First-principles data

FeCo6Ni2 (Immm) by r²SCAN → unit-cell volume (Z = 2) 195.3 Å³, volume per atom 10.85 Å³
cubic Laves phase HfNi2 by PBEsol → unit-cell volume 318.7 Å³, number of atoms in the cell 24, volume per atom 13.28 Å³
InN (F-43m) by PBE+D3(BJ) → unit-cell volume 126.4 Å³, number of atoms in the cell 8, volume per atom 15.80 Å³
Li2PbSnTe3 (Pnma) by r²SCAN+rVV10 → unit-cell volume 836.4 Å³, number of atoms in the cell 28